La4Mg (space group I4/m) | DFT (r2SCAN) | density: 5.64 g/cm³ | energy above competing phases: 38 meV/atom | cohesive energy: 3.51 eV/atom | states at Fermi level: 1.23 per eV per atom
monoclinic Sn3GeSe4 (space group Pm, #6) | r²SCAN+rVV10 | density: 5.88 g/cm³ | energy above competing phases: 14 meV/atom | cohesive energy: 3.56 eV/atom
monoclinic K4InI3Br2 (space group C2/m, #12) | DFT (r2SCAN) | density: 3.282 g/cm³ | mean distance to the nearest neighbour: 3.359 Å | lattice constant a: 15.39 Å | lattice constant b: 6.904 Å | lattice constant c: 10.90 Å | β of the conventional cell: 134.8 °
orthorhombic LaNi2PN (space group Cmcm, #63) | DFT (r2SCAN) | density: 7.295 g/cm³ | mean distance to the nearest neighbour: 2.171 Å | lattice constant a: 3.640 Å | lattice constant b: 11.18 Å | lattice constant c: 6.743 Å | mean distance from P to its 6 nearest neighbours: 2.318 Å